Calculated properties

LaNi₄Sn (Cmmm) by r2SCAN -> elastic shear modulus 52.7 GPa, Young's modulus of elasticity 139 GPa, lateral contraction ratio ν 0.32, density ρ 8.60 g/cc, hydrostatic bulk modulus 132 GPa, universal anisotropy factor AU 0.70